Calculated properties

| Compound | Symmetry | Method | Result |
|---|---|---|---|
| In₈NP₇ | P4̄m2 | DFT-r2SCAN | unit cell volume (Z = 1) 387.8 Å³ |
| GdCu8Cd3Ge4AsTe4Se11 | Pm | r²SCAN+rVV10 | volume of the unit cell (Z = 1) 769.9 Å³; volume per atom 24.06 Å³ |
| TiNbMo₄ | P4/mmm | DFT-PBEsol | volume of the unit cell 93.84 Å³; number of formula units Z 1 |
| Lu2TiAlO6 | Fm-3m | SevenNet-l3i5 (machine-learned potential) | unit cell volume 426.1 Å³; number of atoms in the cell 40 |
| Ni₂Sb₃As | Pm | DFT-r2SCAN | volume of the conventional unit cell 119.3 Å³; number of formula units Z 1 |
| Li₂ZnGa₂O₅ | Cmc2₁ | DFT-HSE06 | unit cell volume 437.2 Å³; number of atoms in the cell 40; volume per atom 10.93 Å³ |
| Ni4BC | I422 | PET-OMat-S (machine-learned potential) | cell volume 104.5 Å³; number of atoms in the cell 12 |
| BaRh6Si4 | P-6m2 | DFT-PBEsol | volume of the conventional unit cell 163.3 Å³; number of formula units Z 1; volume per atom 14.84 Å³ |
| Hf3S2Se2Te2 | P3m1 | r²SCAN+rVV10+SOC | cell volume V (Z = 1) 234.2 Å³; volume per atom 26.02 Å³ |
| ReTe2 | Pa-3 | DFT-PBEsol | unit-cell volume (12 atoms) 269.8 Å³ |
| ordered Ta₀.₂₅Nb₀.₇₅P | C2 | PET-OMAD-S (machine-learned potential) | unit cell volume 248.6 Å³; number of atoms in the cell 16; volume per atom 15.54 Å³ |
| InAl₃GaP₃As₂ | Cm | GFN1-xTB (tight binding) | volume of the unit cell 448.9 Å³; number of formula units Z 2; volume per atom 22.44 Å³ |